First-principles data

LDA gives B3P2As [I-4m2] a conventional cell volume (Z = 2) of 143.9 Å³ and a volume per atom of 11.99 Å³.